Crystal  Symmetry  Method  Result
Au(110) [Fm-3m]/FeRh(110) [Pm-3m]  -  r2SCAN+rVV10  work of separation per unit area 3.11 J/m²; shortest nearest-neighbour distance across the interface 2.57 Å; contact potential 0.0552 eV
potassium cerium actinium selenide (K3Ce2AcSe6)  C2/m, No. 12  r2SCAN+rVV10  electron DOS effective mass 23 m_e; effective conduction band density of states (300 K) 2.8e+21 per cm³; CB1–CB2 separation within the CBM spin channel 0.00 eV; valence-band density-of-states effective mass 31 m_e; hole effective density of states (Nv) at room temperature 4.4e+21 per cm³; separation of the two highest valence bands in the VBM spin channel 1.55 eV